GGA-PBE predicts that TbCoIn2Ga2 (No. 63) has a unit cell volume (Z = 4) of 482.9 Å³.

r²SCAN predicts that Cs2HgSe2 (Pbam) has a unit cell volume (10 atoms) of 418.0 Å³.

r²SCAN gives BaCa3Si2O8 (No. 11) a unit cell volume of 422.5 Å³ and a number of formula units Z of 2.

PBE+U gives Pr2Ni2O5 (Pbam) a unit cell volume of 228.2 Å³, a number of formula units Z of 2 and a volume per atom of 12.68 Å³.

DFT-LDA gives MgAl2Se4 (No. 111) a unit cell volume (Z = 1) of 168.6 Å³.

r²SCAN predicts that Ra2YBiO6 (No. 12) has a unit cell volume of 327.4 Å³ and a number of atoms in the cell of 20.

r²SCAN+rVV10 gives Cs2GeSe3 (P21/c) a unit cell volume (Z = 4) of 912.2 Å³.

GGA-PBEsol gives Ba2ZnHfGeO3 (P4/nmm) a unit cell volume of 282.1 Å³ and a number of formula units Z of 2.

r²SCAN+rVV10 gives Cs4KBr5 (R-3m) a unit cell volume (hexagonal axes, 30 atoms) of 1120 Å³ and a volume per atom of 37.32 Å³.

r²SCAN+rVV10 predicts that Ag4BiF7 (C2/m) has a unit cell volume of 364.8 Å³ and a number of atoms in the cell of 24.

HSE predicts that C15 LaNi2 (No. 227) has a unit cell volume (Z = 8) of 392.6 Å³ and a volume per atom of 16.36 Å³.

PET-OMat-S (machine-learned potential) predicts that FeCoNi2 (No. 65) has a unit cell volume (Z = 2) of 88.18 Å³.

r²SCAN+rVV10 predicts that FeMoF6 (No. 148) has a unit cell volume (hexagonal axes) of 302.6 Å³, a number of formula units Z of 3 and a volume per atom of 12.61 Å³.

GFN1-xTB (tight binding) gives Ga3PAs2 (Pm) a unit cell volume (12 atoms) of 282.1 Å³.

PBE+D3 predicts that GaAlP2 (R3m) has a unit cell volume (hexagonal axes) of 247.4 Å³ and a number of formula units Z of 3.

GGA-PBEsol predicts that Ba2LiAuO4 (No. 123) has a unit cell volume (8 atoms) of 124.7 Å³ and a volume per atom of 15.59 Å³.

PET-OMAD-S (machine-learned potential) gives NaCl-type yttrium antimonide a unit cell volume (8 atoms) of 228.6 Å³.

r²SCAN+rVV10 gives Rb6SeBr2Cl2 (No. 12) a unit cell volume (Z = 2) of 941.4 Å³.

GGA-PBEsol gives AgSc2AsSe2 (No. 119) a unit cell volume of 321.9 Å³ and a number of formula units Z of 2.

GGA-PBE predicts that CaLa5 (No. 12) has a unit cell volume of 454.5 Å³, a number of formula units Z of 2 and a volume per atom of 37.88 Å³.

PBE+D3(BJ) predicts that zinc-blende beryllium selenide has a unit cell volume (8 atoms) of 133.6 Å³.

r²SCAN predicts that Li2ZnO2 (No. 137) has a unit cell volume (10 atoms) of 95.90 Å³.

r²SCAN+rVV10 predicts that Ge2HfSe2Te2 (No. 12) has a unit cell volume (14 atoms) of 396.8 Å³.

r²SCAN gives ZrCoNiSn (No. 216) a unit cell volume of 243.0 Å³, a number of atoms in the cell of 16 and a volume per atom of 15.19 Å³.

r²SCAN+rVV10 predicts that Lu3O4 (No. 2) has a unit cell volume (Z = 8) of 821.5 Å³.

rev-vdW-DF2 predicts that alpha-germanium selenide (No. 62) has a unit cell volume (8 atoms) of 188.7 Å³.

r²SCAN+rVV10 predicts that vacancy-ordered double perovskite Cs2SnBr6 (Fm-3m) has a unit cell volume of 1252 Å³ and a number of atoms in the cell of 36.

r²SCAN+rVV10 gives Sc3MgAl (Cmcm) a unit cell volume (20 atoms) of 433.2 Å³ and a volume per atom of 21.66 Å³.

GGA-PBEsol gives Ca2Pb (Fm-3m) a unit cell volume (12 atoms) of 426.7 Å³.

GGA-PBE predicts that Pd2CuAg (No. 12) has a unit cell volume (Z = 2) of 120.9 Å³ and a volume per atom of 15.11 Å³.

r²SCAN predicts that NiZnGa (No. 74) has a unit cell volume of 177.0 Å³ and a number of formula units Z of 4.

HSE gives LiDyS2 (No. 166) a unit cell volume (hexagonal axes, 12 atoms) of 242.9 Å³.